ReTe2 in P6_3/mmc | DFT-LDA | cell volume (Z = 2): 144.6 Å³ | volume per atom: 24.10 Å³
PbTaSeS in P3m1 | r²SCAN | cell volume: 92.72 Å³ | number of atoms in the cell: 4
Mg5Rh2Pd in Pbam | r²SCAN | cell volume (16 atoms): 260.2 Å³
RbFe2Cl2F5 in P4/mbm | r2SCAN+rVV10 | cell volume (Z = 2): 357.4 Å³ | volume per atom: 17.87 Å³